Compound & Symmetry & Method & Result \\
\hline
Sr₂ZrIr₄Ge₃ & P4̄m2, tetragonal & r2SCAN & intraband plasma frequency 3.02 eV; root mean square (RMS) electron velocity on the Fermi surface 3.79 ×10⁵ m/s; interconnect figure of merit ρλ 21.6 ×10⁻¹⁶ Ω m²; minimum plasma energy ħω_p 2.14 eV; ωp,max 3.37 eV; product of resistivity and electron mean free path along the most favourable axis 17.2 ×10⁻¹⁶ Ω m² \\
LaFeCoAs₂ & I4̄m2, tetragonal & r2SCAN & intraband plasma frequency 2.43 eV; root mean square (RMS) electron velocity on the Fermi surface 2.97 ×10⁵ m/s; interconnect figure of merit ρλ 26.5 ×10⁻¹⁶ Ω m²; minimum plasma energy ħω_p 2.19 eV; ωp,max 2.84 eV; product of resistivity and electron mean free path along the most favourable axis 21.1 ×10⁻¹⁶ Ω m² \\
Ag₃ZnAl₄ & Immm, orthorhombic & r2SCAN & intraband plasma frequency 6.08 eV; root mean square (RMS) electron velocity on the Fermi surface 9.43 ×10⁵ m/s; interconnect figure of merit ρλ 13.7 ×10⁻¹⁶ Ω m²; minimum plasma energy ħω_p 5.99 eV; ωp,max 6.21 eV; product of resistivity and electron mean free path along the most favourable axis 12.5 ×10⁻¹⁶ Ω m² \\
Hf3SnCN & P-3m1 & r2SCAN & intraband plasma frequency 3.61 eV; root mean square (RMS) electron velocity on the Fermi surface 6.31 ×10⁵ m/s; interconnect figure of merit ρλ 25.1 ×10⁻¹⁶ Ω m²; minimum plasma energy ħω_p 2.10 eV; ωp,max 4.16 eV; product of resistivity and electron mean free path along the most favourable axis 19.1 ×10⁻¹⁶ Ω m² \\
La₂NiIn₁₀ & I4/mmm, tetragonal & r2SCAN & intraband plasma frequency 3.51 eV; root mean square (RMS) electron velocity on the Fermi surface 6.97 ×10⁵ m/s; interconnect figure of merit ρλ 31.5 ×10⁻¹⁶ Ω m²; minimum plasma energy ħω_p 1.65 eV; ωp,max 4.13 eV; product of resistivity and electron mean free path along the most favourable axis 23.4 ×10⁻¹⁶ Ω m² \\
Y₃Rh₂Ga & P4/mmm, tetragonal & r2SCAN & intraband plasma frequency 4.31 eV; root mean square (RMS) electron velocity on the Fermi surface 5.49 ×10⁵ m/s; interconnect figure of merit ρλ 15.6 ×10⁻¹⁶ Ω m²; minimum plasma energy ħω_p 4.10 eV; ωp,max 4.41 eV; product of resistivity and electron mean free path along the most favourable axis 14.6 ×10⁻¹⁶ Ω m² \\
V₂Ni₃Ir₄ & C2/m, monoclinic & r2SCAN & intraband plasma frequency 3.63 eV; root mean square (RMS) electron velocity on the Fermi surface 2.63 ×10⁵ m/s; interconnect figure of merit ρλ 11.1 ×10⁻¹⁶ Ω m²; minimum plasma energy ħω_p 3.30 eV; ωp,max 3.95 eV; product of resistivity and electron mean free path along the most favourable axis 9.75 ×10⁻¹⁶ Ω m² \\
PaCuSi & P6₃/mmc, hexagonal & r2SCAN & intraband plasma frequency 1.28 eV; root mean square (RMS) electron velocity on the Fermi surface 1.84 ×10⁵ m/s; interconnect figure of merit ρλ 59.3 ×10⁻¹⁶ Ω m²; minimum plasma energy ħω_p 1.20 eV; ωp,max 1.43 eV; product of resistivity and electron mean free path along the most favourable axis 49.1 ×10⁻¹⁶ Ω m² \\
TiRhPtGa & I4̄m2, tetragonal & r2SCAN & intraband plasma frequency 2.60 eV; root mean square (RMS) electron velocity on the Fermi surface 4.60 ×10⁵ m/s; interconnect figure of merit ρλ 37.8 ×10⁻¹⁶ Ω m²; minimum plasma energy ħω_p 1.87 eV; ωp,max 3.65 eV; product of resistivity and electron mean free path along the most favourable axis 21.3 ×10⁻¹⁶ Ω m² \\
NiIr₂Zn & C2/m, monoclinic & r2SCAN & intraband plasma frequency 5.50 eV; root mean square (RMS) electron velocity on the Fermi surface 4.54 ×10⁵ m/s; interconnect figure of merit ρλ 8.66 ×10⁻¹⁶ Ω m²; minimum plasma energy ħω_p 3.61 eV; ωp,max 6.48 eV; product of resistivity and electron mean free path along the most favourable axis 6.82 ×10⁻¹⁶ Ω m² \\
Ba₃LaB₂₄ & P4/mmm, tetragonal & r2SCAN & intraband plasma frequency 2.77 eV; root mean square (RMS) electron velocity on the Fermi surface 7.86 ×10⁵ m/s; interconnect figure of merit ρλ 51.3 ×10⁻¹⁶ Ω m²; minimum plasma energy ħω_p 1.69 eV; ωp,max 3.17 eV; product of resistivity and electron mean free path along the most favourable axis 39.8 ×10⁻¹⁶ Ω m² \\
La₂AgAu & Pmc2₁, orthorhombic & r2SCAN & intraband plasma frequency 2.38 eV; root mean square (RMS) electron velocity on the Fermi surface 3.24 ×10⁵ m/s; interconnect figure of merit ρλ 31.2 ×10⁻¹⁶ Ω m²; minimum plasma energy ħω_p 2.17 eV; ωp,max 2.49 eV; product of resistivity and electron mean free path along the most favourable axis 28.9 ×10⁻¹⁶ Ω m² \\
LaCrAs₂ & R3̄m, rhombohedral & r2SCAN & intraband plasma frequency 0.83 eV; root mean square (RMS) electron velocity on the Fermi surface 3.34 ×10⁵ m/s; interconnect figure of merit ρλ 267 ×10⁻¹⁶ Ω m² \\
La₃YIn₂ & Pmc2₁, orthorhombic & r2SCAN & intraband plasma frequency 1.54 eV; root mean square (RMS) electron velocity on the Fermi surface 1.86 ×10⁵ m/s; interconnect figure of merit ρλ 42.1 ×10⁻¹⁶ Ω m²; minimum plasma energy ħω_p 1.44 eV; ωp,max 1.68 eV; product of resistivity and electron mean free path along the most favourable axis 37.8 ×10⁻¹⁶ Ω m² \\
IrCuZn₂ & I4/mmm, tetragonal & r2SCAN & intraband plasma frequency 6.55 eV; root mean square (RMS) electron velocity on the Fermi surface 9.14 ×10⁵ m/s; interconnect figure of merit ρλ 10.6 ×10⁻¹⁶ Ω m²; minimum plasma energy ħω_p 5.58 eV; ωp,max 8.14 eV; product of resistivity and electron mean free path along the most favourable axis 6.69 ×10⁻¹⁶ Ω m² \\
Pu₂TcIn & P4/mmm, tetragonal & r2SCAN & intraband plasma frequency 3.46 eV; root mean square (RMS) electron velocity on the Fermi surface 3.04 ×10⁵ m/s; interconnect figure of merit ρλ 14.0 ×10⁻¹⁶ Ω m²; minimum plasma energy ħω_p 1.45 eV; ωp,max 4.11 eV; product of resistivity and electron mean free path along the most favourable axis 10.1 ×10⁻¹⁶ Ω m² \\
MoPd₃Pt₄ & I4/mmm, tetragonal & r2SCAN & intraband plasma frequency 4.34 eV; root mean square (RMS) electron velocity on the Fermi surface 3.57 ×10⁵ m/s; interconnect figure of merit ρλ 10.4 ×10⁻¹⁶ Ω m²; minimum plasma energy ħω_p 3.62 eV; ωp,max 4.66 eV; product of resistivity and electron mean free path along the most favourable axis 9.21 ×10⁻¹⁶ Ω m² \\
ordered Sc₂ZnGa₀.₅Al₀.₅ & R3̄m, rhombohedral & r2SCAN & intraband plasma frequency 2.76 eV; root mean square (RMS) electron velocity on the Fermi surface 2.96 ×10⁵ m/s; interconnect figure of merit ρλ 22.0 ×10⁻¹⁶ Ω m²; minimum plasma energy ħω_p 2.66 eV; ωp,max 2.81 eV; product of resistivity and electron mean free path along the most favourable axis 20.9 ×10⁻¹⁶ Ω m² \\
Zr₂RuZn & P4/mmm, tetragonal & r2SCAN & intraband plasma frequency 3.24 eV; root mean square (RMS) electron velocity on the Fermi surface 4.64 ×10⁵ m/s; interconnect figure of merit ρλ 22.8 ×10⁻¹⁶ Ω m² \\
Ca₃Zn₄Ga₂ & C2/m, monoclinic & r2SCAN & intraband plasma frequency 4.37 eV; root mean square (RMS) electron velocity on the Fermi surface 6.22 ×10⁵ m/s; interconnect figure of merit ρλ 17.6 ×10⁻¹⁶ Ω m²; minimum plasma energy ħω_p 3.55 eV; ωp,max 5.02 eV; product of resistivity and electron mean free path along the most favourable axis 14.5 ×10⁻¹⁶ Ω m² \\
BaMgCu2Si2 & P-3m1 & r2SCAN & intraband plasma frequency 4.50 eV; root mean square (RMS) electron velocity on the Fermi surface 5.49 ×10⁵ m/s; interconnect figure of merit ρλ 14.4 ×10⁻¹⁶ Ω m²; minimum plasma energy ħω_p 3.64 eV; ωp,max 4.87 eV; product of resistivity and electron mean free path along the most favourable axis 12.6 ×10⁻¹⁶ Ω m² \\
TiAgZn₄ & P6/mmm, hexagonal & r2SCAN & intraband plasma frequency 4.95 eV; root mean square (RMS) electron velocity on the Fermi surface 5.55 ×10⁵ m/s; interconnect figure of merit ρλ 11.9 ×10⁻¹⁶ Ω m²; minimum plasma energy ħω_p 4.44 eV; ωp,max 5.83 eV; product of resistivity and electron mean free path along the most favourable axis 9.31 ×10⁻¹⁶ Ω m² \\
CaAu10Sn & Pmmm & r2SCAN & intraband plasma frequency 4.72 eV; root mean square (RMS) electron velocity on the Fermi surface 6.93 ×10⁵ m/s; interconnect figure of merit ρλ 16.3 ×10⁻¹⁶ Ω m²; minimum plasma energy ħω_p 4.02 eV; ωp,max 5.62 eV; product of resistivity and electron mean free path along the most favourable axis 12.6 ×10⁻¹⁶ Ω m² \\
Fe₂RuGa & F4̄3m, cubic & r2SCAN & intraband plasma frequency 4.67 eV; root mean square (RMS) electron velocity on the Fermi surface 4.38 ×10⁵ m/s; interconnect figure of merit ρλ 11.4 ×10⁻¹⁶ Ω m²; spin polarisation of the current 36 % \\
YZr₂Rh₃ & P4/mmm, tetragonal & r2SCAN & intraband plasma frequency 5.27 eV; root mean square (RMS) electron velocity on the Fermi surface 5.12 ×10⁵ m/s; interconnect figure of merit ρλ 9.41 ×10⁻¹⁶ Ω m²; minimum plasma energy ħω_p 5.08 eV; ωp,max 5.36 eV; product of resistivity and electron mean free path along the most favourable axis 9.10 ×10⁻¹⁶ Ω m² \\
Sc₅IrAu₂ & Pbam, orthorhombic & r2SCAN & intraband plasma frequency 2.25 eV; root mean square (RMS) electron velocity on the Fermi surface 2.23 ×10⁵ m/s; interconnect figure of merit ρλ 24.1 ×10⁻¹⁶ Ω m²; minimum plasma energy ħω_p 1.49 eV; ωp,max 2.74 eV; product of resistivity and electron mean free path along the most favourable axis 18.3 ×10⁻¹⁶ Ω m² \\
FePd2Pt & P21/m & r2SCAN & intraband plasma frequency 5.59 eV; root mean square (RMS) electron velocity on the Fermi surface 5.60 ×10⁵ m/s; interconnect figure of merit ρλ 10.6 ×10⁻¹⁶ Ω m²; minimum plasma energy ħω_p 5.56 eV; ωp,max 5.63 eV; product of resistivity and electron mean free path along the most favourable axis 10.5 ×10⁻¹⁶ Ω m² \\
LaCuAg2 & C2/c & r2SCAN & intraband plasma frequency 3.22 eV; root mean square (RMS) electron velocity on the Fermi surface 3.65 ×10⁵ m/s; interconnect figure of merit ρλ 18.9 ×10⁻¹⁶ Ω m²; minimum plasma energy ħω_p 2.79 eV; ωp,max 3.75 eV; product of resistivity and electron mean free path along the most favourable axis 15.1 ×10⁻¹⁶ Ω m² \\
BaCa₂Mg₂ & P4/mbm, tetragonal & r2SCAN & intraband plasma frequency 3.08 eV; root mean square (RMS) electron velocity on the Fermi surface 3.83 ×10⁵ m/s; interconnect figure of merit ρλ 21.5 ×10⁻¹⁶ Ω m²; minimum plasma energy ħω_p 2.91 eV; ωp,max 3.39 eV; product of resistivity and electron mean free path along the most favourable axis 18.2 ×10⁻¹⁶ Ω m² \\
Ag₂HfSn & P4/mmm, tetragonal & r2SCAN & intraband plasma frequency 4.29 eV; root mean square (RMS) electron velocity on the Fermi surface 6.10 ×10⁵ m/s; interconnect figure of merit ρλ 17.4 ×10⁻¹⁶ Ω m²; minimum plasma energy ħω_p 3.12 eV; ωp,max 4.77 eV; product of resistivity and electron mean free path along the most favourable axis 14.4 ×10⁻¹⁶ Ω m² \\
EuIrSi₃ & I4mm, tetragonal & r2SCAN & intraband plasma frequency 3.02 eV; root mean square (RMS) electron velocity on the Fermi surface 3.80 ×10⁵ m/s; interconnect figure of merit ρλ 21.6 ×10⁻¹⁶ Ω m²; minimum plasma energy ħω_p 2.42 eV; ωp,max 3.29 eV; product of resistivity and electron mean free path along the most favourable axis 18.7 ×10⁻¹⁶ Ω m² \\
RhAu₇ & Fm3̄m, cubic & r2SCAN & intraband plasma frequency 4.87 eV; root mean square (RMS) electron velocity on the Fermi surface 4.93 ×10⁵ m/s; interconnect figure of merit ρλ 11.8 ×10⁻¹⁶ Ω m² \\